orthorhombic Hg1 S1 Se2 Zn2 in Imm2, orthorhombic | r2SCAN | unit cell volume 284.4 Å³ | number of atoms in the cell 12 | volume per atom 23.70 Å³
rhombohedral Cd1 Hg1 S1 Se1 in R3m, rhombohedral | SevenNet-0 (machine-learned potential) | unit cell volume (hexagonal axes, 12 atoms) 341.3 Å³ | volume per atom 28.44 Å³